r2SCAN+U run on (001) CuMn3O7 surface (P-1), on: cation finished: energy change upon CO adsorption on a metal or metalloid ion = -0.66 eV